Calculated properties

CaLaON (Pbcm) was studied in DFT (r2SCAN), where its minimum calcium–oxygen bond distance d_min equals 2.27 angstrom and its minimum lanthanum–nitrogen bond distance d_min equals 2.42 angstrom.
Tb5Ru19P12 (P-62m) was studied in DFT (r2SCAN), where its minimum ruthenium–phosphorus bond distance d_min equals 2.26 angstrom, its minimum terbium–phosphorus bond distance d_min equals 2.97 angstrom and its minimum terbium–ruthenium bond distance d_min equals 3.03 angstrom.
La6Mg2CoIr (I4/m) was studied in DFT (r2SCAN), where its minimum lanthanum–cobalt bond distance d_min equals 2.61 angstrom, its minimum lanthanum–iridium bond distance d_min equals 2.83 angstrom and its minimum lanthanum–magnesium bond distance d_min equals 3.67 angstrom.
Within DFT (r2SCAN), Pd8B2Sb (C2/m) is found to have a minimum palladium–boron bond distance d_min of 2.25 angstrom and a minimum palladium–antimony bond distance d_min of 2.66 angstrom.
Within r²SCAN+rVV10, CsRb2TcBr8 (P2/m) is found to have a minimum technetium–bromine bond distance d_min of 2.52 angstrom, a shortest Br–Br bond length of 2.95 angstrom, a minimum rubidium–bromine bond distance d_min of 3.31 angstrom and a minimum cesium–bromine bond distance d_min of 3.85 angstrom.
Sr2YMn3O8 (P4/mmm) was studied in r²SCAN+U, where its minimum manganese–oxygen bond distance d_min equals 1.93 angstrom, its minimum yttrium–oxygen bond distance d_min equals 2.39 angstrom and its minimum strontium–oxygen bond distance d_min equals 2.63 angstrom.
TmCr2Si2 (I4/mmm) was studied in DFT (r2SCAN), where its shortest Si–Si bond length equals 2.36 angstrom, its minimum chromium–silicon bond distance d_min equals 2.46 angstrom and its minimum thulium–silicon bond distance d_min equals 3.02 angstrom.
SrAgZn3 (Cmcm) was studied in DFT (r2SCAN), where its shortest Zn–Zn bond length equals 2.56 angstrom, its minimum silver–zinc bond distance d_min equals 2.64 angstrom and its minimum strontium–zinc bond distance d_min equals 3.33 angstrom.